Compound & Symmetry & Case & Functional & Remark & Result \\
\hline
stannite-type SnCdCu2Te4 & - & uniaxial strain ε = -1.6% along [001] & GGA-PBEsol & - & lowest optical phonon at the zone centre (negative if imaginary) 40.65 cm⁻¹ \\
Ru3NbTa2 & P4/mmm, tetragonal & - & r²SCAN & - & reflectance (450 nm) 55 %; reflectance (550 nm) 52 %; reflectance (633 nm) 54 %; reflectance (650 nm) 54 % \\
Al2Ba4NaB8O18Cl3 & P42nm, tetragonal & - & HSE06 & - & calculated least direct gap 6.09 eV; calculated band gap with spin-orbit coupling 6.08 eV \\
CaGe2O5 & P-1 & Ag substituting for Ge (site 3 of 3), 1 in 8 & RS-DDH & - & calculated widest gap near the Fermi level 3.038 eV; calculated gap between filled and empty levels 3.038 eV; net spin moment of the cell 1 μB; largest spin moment on one atom 0.682 μB \\
CdMgTe2 & Cm, monoclinic & missing Mg atom, Wyckoff position 2a at (0.25, 0, 0.75), chemical potentials most favourable to the defect & r²SCAN+rVV10 with HSE06 band edges & further charges may be stable & formation energy with Fermi level in mid gap 1.33 eV \\
GaNiAgF6 & P-31c, trigonal & - & r²SCAN+U & - & nearest neighbours (Ga–F) 1.90 Å; nearest neighbours (Ni–F) 2.01 Å; nearest neighbours (Ag–F) 2.46 Å \\
Ca3Te2S & P-3m1, trigonal & - & r²SCAN+rVV10 and r²SCAN & - & electron Frohlich coupling 1.22; electron polaron binding 40 meV; electron polaron mass 0.49 m_e; hole Frohlich coupling 1.34; hole polaron binding 44 meV; hole polaron mass 0.71 m_e \\
Ga2MgI8 & C2/m, monoclinic & - & r²SCAN+rVV10 & - & hole mass (along b) 0.76 m_e; hole mass (at 11° from the normal to the ab plane) 3.2 m_e; hole mass (at 11° from a) 5.4 m_e \\
MnWTi & I4mm, tetragonal & - & r²SCAN & - & calculated band gap with spin-orbit coupling 0.00 eV \\
half-Heusler NbRuSb & F-43m & holes & r²SCAN + SOC & The undoped crystal's own electrons and holes change the coefficient by 10 μV/K or more up to 10¹⁸ per cm³ at 600 K and up to 10¹⁹ at 900 K, and the second set's often at heavier doping and lower temperature too. Those values, of which some even have their sign reversed, hang on the gap, and on giving electrons and holes the same relaxation time. HSE06 gives these bands a gap of 1.00 eV & Seebeck coefficient at 300 K (doping 1e+18 per cm³) 612 μV/K; Seebeck coefficient at 300 K (doping 1e+19 per cm³) 415 μV/K; Seebeck coefficient at 300 K (doping 1e+20 per cm³) 229 μV/K; Seebeck coefficient at 300 K (doping 1e+21 per cm³) 82 μV/K \\
Ag2SbS3 & Imm2, orthorhombic & (0 1 0) surface, 11.8 Å slab & HSE06 & doubtful: the cell's symmetry or starting geometry may have kept it from a lower structure & density of states within about 0.2 eV of the Fermi level 0.076 states/eV per atom \\
ZnAg2GeS2Te2 & Fmm2, orthorhombic & - & HISS & - & calculated band gap 0.57 eV \\